Formula	Space group	Theory	Result
trigonal K5Na(IO3)6	No. 143	r2SCAN	unit-cell volume 527.1 Å³; number of atoms in the cell 30
monoclinic Hg2CdTe3	No. 5	PBEsol	unit-cell volume (Z = 2) 361.1 Å³
hexagonal Al5C3O	No. 186	r2SCAN	conventional cell volume (Z = 2) 206.6 Å³
cubic Ba2HoNbO6	No. 225	r2SCAN	unit-cell volume 601.6 Å³; number of formula units Z 4
Pb3SnGe4Te8	Cm	r²SCAN+rVV10	cell volume (32 atoms) 966.4 Å³; volume per atom 30.20 Å³
orthorhombic AgIO3	No. 29	PBE	cell volume V (40 atoms) 673.2 Å³
Hg2Ga2IBr	Pmc21	r²SCAN+rVV10	cell volume V 362.6 Å³; number of atoms in the cell 12; volume per atom 30.22 Å³
Cd7S5SeTe	R3m	r2SCAN	volume of the unit cell (hexagonal axes, Z = 3) 914.6 Å³
IrS2	Pnma	r2SCAN	cell volume (24 atoms) 404.6 Å³; volume per atom 16.86 Å³
tetragonal SrMg4Sn2	No. 136	r2SCAN	cell volume 368.3 Å³; number of formula units Z 2
monoclinic SnSi5C3Ge3	No. 6	PBEsol	cell volume (Z = 1) 181.6 Å³
hexagonal BaCdOSe	No. 186	r2SCAN	volume of the unit cell (Z = 2) 203.7 Å³
hexagonal LaTe2	No. 189	PBE	unit cell volume 292.7 Å³; number of atoms in the cell 9
hexagonal SrPdGa	No. 189	PET-OMat-S (machine-learned potential)	volume of the unit cell 206.3 Å³; number of formula units Z 3
ScYN2	P3m1	PBE	unit cell volume 62.70 Å³; number of formula units Z 1
Ti3GaC2 MAX phase	-	r2SCAN	unit cell volume (Z = 2) 149.8 Å³
cubic Ru2P	No. 225	PBE	unit cell volume 170.4 Å³; number of atoms in the cell 12; volume per atom 14.20 Å³
Rb3MnO4	I-42m	PBE	unit cell volume 346.9 Å³; number of formula units Z 2
tetragonal MgIn2SiN4	No. 121	MACE-MPA-0 (machine-learned potential)	volume of the unit cell (Z = 2) 211.1 Å³
hexagonal LuHfPbC	No. 186	PBEsol	conventional cell volume (8 atoms) 150.0 Å³
monoclinic LaSc3As4Te4	No. 6	MACE-MPA-0 (machine-learned potential)	volume of the conventional unit cell (Z = 1) 292.6 Å³; volume per atom 24.38 Å³
SmTmBC2	I4mm	r2SCAN	cell volume V (10 atoms) 146.2 Å³
orthorhombic Y2ScIrIn3Sn2	No. 38	PBEsol	conventional cell volume (18 atoms) 410.0 Å³
Sc3SnGe	Pm-3m	PET-OMat-S (machine-learned potential)	unit-cell volume (Z = 1) 126.7 Å³